compound & space group & method & result \\
\hline
MgZn$_2$BeO$_4$ & I$\bar{4}$2m, #121 & r²SCAN & absolute value of the nuclear quadrupole coupling constant of zinc 5.45 MHz; highest Zn NQR frequency 1.63 MHz; beryllium electric field gradient (V$_{zz}$) -0.006 ×10²¹ V/m²; η of the EFG at Be 0.00; absolute value of the nuclear quadrupole coupling constant of beryllium 0.0073 MHz; highest Be NQR frequency 0.0037 MHz \\
MgMnTeO$_6$ & P$\bar{3}$1c, #163 & r²SCAN+U & absolute value of the nuclear quadrupole coupling constant of oxygen 6.70 MHz; highest O NQR frequency 1.88 MHz \\